Formula, Symmetry, Theory, Result
UAsS, "P4/nmm, no. 129", r²SCAN, "ε′(633 nm) 0.08; optical dielectric constant (imaginary part, 633 nm) 6.7"
scheelite LiGdF4, -, AM05, total magnetic moment per atom 1.17 μ_B/atom